{"formula": "B1 GeC", "xc": "GFN1-xTB (tight binding)", "unit-cell volume (8 atoms) [Å³]": 84.84}
{"formula": "zinc-blende CdSe", "sg": "F-43m", "xc": "DFT-PBEsol", "unit cell volume (8 atoms) [Å³]": 225.8}
{"formula": "In3YTe4", "sg": "R-3m, #166", "xc": "r²SCAN+rVV10", "cell volume (hexagonal axes) [Å³]": 759.1, "number of formula units Z": 3}
{"formula": "Cs2SeN2", "sg": "R-3m, #166", "xc": "SCAN", "conventional cell volume (hexagonal axes, Z = 3) [Å³]": 464.0}